First-principles data

Calculations on AgCu2Sn in F-43m with MACE-MPA-0 (machine-learned potential) yield a cell volume V (16 atoms) of 261.7 Å³ and a volume per atom of 16.36 Å³.

With r2SCAN meta-GGA, we obtain for Ba3Pd2Ag3 in Cmcm a cell volume V (Z = 4) of 956.2 Å³.

With MACE-MPA-0 (machine-learned potential), we obtain for HfZrSnO6 in P3m1 a cell volume V (Z = 1) of 100.4 Å³.

Calculations on Pd5B2 in C2/c with r2SCAN meta-GGA yield a cell volume V (Z = 4) of 348.3 Å³.

With r2SCAN meta-GGA, we obtain for Y3Ru2Rh in P4/mmm a cell volume V of 117.7 Å³ and a number of atoms in the cell of 6.

Calculations on ZrCu4In in F-43m with r2SCAN meta-GGA yield a cell volume V (24 atoms) of 349.2 Å³.

Calculations on Cd8SeS3Te4 in P3m1 with Stillinger-Weber (force field) yield a cell volume V of 472.5 Å³ and a number of formula units Z of 1.

Calculations on (NH4)2CsAgZn4F12 in Pm with r2SCAN meta-GGA yield a cell volume V (Z = 1) of 275.5 Å³.

With rev-vdW-DF2, we obtain for SrMgSi in P4/nmm a cell volume V (6 atoms) of 152.8 Å³ and a volume per atom of 25.46 Å³.

Calculations on CuF in I4/mmm with r2SCAN meta-GGA yield a cell volume V (Z = 4) of 93.00 Å³.

With BEEF-vdW, we obtain for TiMo5Si4 in P4/mmm a cell volume V of 145.6 Å³, a number of formula units Z of 1 and a volume per atom of 14.56 Å³.

With MACE-MPA-0 (machine-learned potential), we obtain for Sc4RhPt2Pd in R-3m a cell volume V (hexagonal axes) of 423.8 Å³ and a number of atoms in the cell of 24.

With HSE06 hybrid DFT, we obtain for BaSrAg4Ge2Si2 in Amm2 a cell volume V of 435.2 Å³ and a number of formula units Z of 2.

Calculations on InAlBP3 in Cm with GGA-PBEsol yield a cell volume V (Z = 2) of 220.8 Å³.

With PET-OMat-S (machine-learned potential), we obtain for NiSb in Fm-3m a cell volume V of 145.3 Å³ and a number of formula units Z of 4.

Calculations on TaRuPt4 in F-43m with SevenNet-0 (machine-learned potential) yield a cell volume V of 398.9 Å³, a number of formula units Z of 4 and a volume per atom of 16.62 Å³.